{"compound": "WC-type zirconium monotelluride", "system": "+1.5% uniaxial strain along [11-20]", "method": "DFT-PBEsol", "frequency of the lowest Γ-point optical mode (negative values denote imaginary frequencies) [cm⁻¹]": 207.0}
{"compound": "Co2HTeO6", "space_group": "P1", "method": "r2SCAN+U", "m_e* (DOS) [m0]": 12, "electron effective density of states (Nc) at room temperature [cm^-3]": 1.1e+21, "gap to the next-higher conduction band in the same spin channel [eV]": 0.01, "effective mass of holes [m0]": 21, "hole density-of-states effective mass [m0]": 23, "VB effective density of states at room temperature [cm^-3]": 2.7e+21}
{"compound": "KAgF3", "space_group": "Pnma", "method": "PBEsol+U", "strongest IR peak position [cm⁻¹]": 429, "highest infrared intensity among the vibrational modes [km/mol]": 276, "sum of IR intensities [km/mol]": 976, "max. polar LO freq. [cm⁻¹]": 473}
{"compound": "LaIrIn2", "space_group": "Cmcm", "method": "DFT-r2SCAN", "N(E) within ~0.2 eV of E_F [states/eV per atom]": 0.588}
{"compound": "Fe3Ni4Zn", "space_group": "Pmmm", "method": "DFT-r2SCAN", "crystallographic density D_x [g/cm3]": 8.55}
{"compound": "CaPtSn2", "space_group": "Cmcm", "method": "DFT-r2SCAN", "first-neighbor distance r(Pt–Sn) [Å]": 2.77, "first-neighbor distance r(Ca–Pt) [Å]": 3.06}
{"compound": "Tm3Pt4", "space_group": "R-3", "method": "DFT-r2SCAN", "5d-projected local density of states at the Fermi level per eV per thulium atom": 0.35, "5d-projected local density of states at the Fermi level per eV per platinum atom": 0.11}
{"compound": "Hf5Zr2C3N4", "space_group": "Cm", "system": "O substituting for N (site 3 of 4), 1 in 12", "method": "DFT-r2SCAN", "substitution energy [eV]": -1.53}
{"compound": "CrRhPt", "space_group": "I4mm", "method": "DFT-r2SCAN", "product of resistivity and electron mean free path along the least favourable axis [×10⁻¹⁶ Ω m²]": 18.4}
{"compound": "MgCu2-type ZrZn2(1 0 0) surface", "system": "half a layer of Zr termination above 2 Zn", "method": "DFT-r2SCAN", "scalar surface stress ½ Tr f (positive if tensile) [N/m]": 1.4}
{"compound": "DyBiSe3", "space_group": "R3m", "method": "r2SCAN+rVV10", "bulk modulus [GPa]": 35}
{"compound": "La2FeN3", "space_group": "Immm", "method": "DFT-r2SCAN", "elastic constant C44 [GPa]": 93.5, "elastic constant C55 [GPa]": 76.1, "elastic constant C66 [GPa]": 83.0}
{"compound": "Zr5Fe4Pd", "space_group": "P4/mmm", "method": "DFT-r2SCAN", "total magnetic moment per atom [μB/atom]": 0.00}
{"compound": "TiSi2(111) (Fddd)/Bi2Se3O10(110) stack", "method": "r2SCAN+rVV10", "remark": "this method failed a lab check: work of separation", "separation work [J/m^2]": 1.15}
{"compound": "CeFeI6", "space_group": "P-31m", "method": "DFT-HSE06", "max abs(m) in Fe atomic spheres [μ_B]": 3.67}
{"compound": "PtGeSb", "space_group": "P213", "method": "DFT-r2SCAN", "total magnetic moment per atom [μB/atom]": 0.00}
{"compound": "Ra2ZnTeO6", "space_group": "R-3m", "method": "DFT-r2SCAN", "ε_∞ (r2SCAN)": 4.04}
{"compound": "YHg", "space_group": "Pm-3m", "method": "DFT-r2SCAN", "imaginary dielectric function ε_2 (interband only) at 0.5 eV": 15, "imaginary dielectric function ε_2 (interband only) at 0.75 eV": 8.9, "imaginary dielectric function ε_2 (interband only) at 1 eV": 12, "imaginary dielectric function ε_2 (interband only) at 1.25 eV": 15, "imaginary dielectric function ε_2 (interband only) at 1.5 eV": 18, "imaginary dielectric function ε_2 (interband only) at 2 eV": 17}
{"compound": "Pd2Ag2Zn", "space_group": "I4/mmm", "method": "DFT-r2SCAN", "plasma frequency [eV]": 6.92, "r.m.s. Fermi speed [×10⁵ m/s]": 10.9, "ρλ [×10⁻¹⁶ Ω m²]": 11.6, "lowest Drude plasma frequency [eV]": 6.84, "maximum plasma energy ħω_p [eV]": 7.09, "ρ × λ (best axis) [×10⁻¹⁶ Ω m²]": 11.4}
{"compound": "Sr2Ni12Ge7", "space_group": "P-6", "method": "DFT-r2SCAN", "mean atoms-in-molecules (AIM) basin volume for Sr [Å3]": 16.2, "mean atoms-in-molecules (AIM) basin volume for Ni [Å3]": 12.7, "mean atoms-in-molecules (AIM) basin volume for Ge [Å3]": 15.6}
{"compound": "K2VCl4F2", "space_group": "C2/m", "method": "r2SCAN+U+rVV10", "average volume per atom [Å³ per atom]": 22.2}
{"compound": "LaIn2S4", "space_group": "Cmcm", "method": "DFT-r2SCAN", "450 nm reflectance [%]": 26, "550 nm reflectance [%]": 18, "633 nm reflectance [%]": 17, "650 nm reflectance [%]": 17}
{"compound": "LiTaS3", "space_group": "C2/m", "method": "r2SCAN shifted to the HSE06 gap", "calculated offset of the absorption onset above the band gap [eV]": 0.09, "direct absorption edge (α = 10 μm⁻¹) [eV]": 1.98, "coefficient of direct absorption for 589 nm light [per μm]": 17, "ideal solar cell efficiency for a 0.5 μm thick absorber with direct absorption only [%]": 24.4}
{"compound": "K8HI4Br3", "space_group": "R-3m", "method": "r2SCAN+rVV10", "absolute value of eQV_zz/h at the bromine nucleus [MHz]": 18.4, "highest NQR transition frequency for Br [MHz]": 9.78}
{"compound": "Bi(0001) on top of AlF3(10−10) (rhombohedral trifluoride structure)", "method": "r2SCAN+rVV10", "remark": "this method failed a lab check: a work of adhesion's change between two substrates", "ideal work of separation (W_sep) [J/m^2]": 0.15, "work of adhesion W_ad (at most 2γ_metal) [J/m^2]": 0.15, "contact angle (CA) [°]": 120}
{"compound": "CNAS (Ca3Al3NbSi2O14)", "method": "DFT-r2SCAN", "average linear thermal expansion coefficient at room temperature [ppm/°C]": 8.0, "mean coefficient of linear thermal expansion from 300 to 1000 K [ppm/°C]": 9.4, "coefficient of thermal expansion at room temperature in the full quasiharmonic approximation [ppm/°C]": 8.3, "Grüneisen parameter γ at room temperature": 1.08, "rate of pressure rise with temperature at constant volume at room temperature [MPa/K]": 2.6, "ZPE-induced relative change in equilibrium volume [% of volume]": 0.76}
{"compound": "SnZnS2", "space_group": "Cm", "system": "nanosheet, 2 layers", "method": "r2SCAN+D3(BJ)-ATM+SOC", "m_e* [m0]": 0.40}
{"compound": "Y8C3Se3S", "space_group": "R-3m", "method": "DFT-r2SCAN", "plasma frequency [eV]": 2.58, "r.m.s. Fermi speed [×10⁵ m/s]": 4.09, "ρλ [×10⁻¹⁶ Ω m²]": 33.1, "lowest Drude plasma frequency [eV]": 2.12, "maximum plasma energy ħω_p [eV]": 2.78, "ρ × λ (best axis) [×10⁻¹⁶ Ω m²]": 28.1}
{"compound": "Y4PtPS2", "space_group": "P2/m", "method": "DFT-r2SCAN", "first-neighbor distance r(Y–P) [Å]": 2.80, "first-neighbor distance r(Y–Pt) [Å]": 2.81, "first-neighbor distance r(Y–S) [Å]": 2.84}
{"compound": "Ti5AuGa4", "space_group": "P4/mmm", "method": "DFT-r2SCAN", "bulk modulus [GPa]": 130}
{"compound": "Ni5Co6", "space_group": "C2/m", "method": "MACE-MPA-0 (machine-learned potential)", "elastic-constant Debye temperature T_D [K]": 535.7}
{"compound": "MgAu2SiS4", "space_group": "I-42m", "method": "N12", "average volume per atom [Å³ per atom]": 20.7}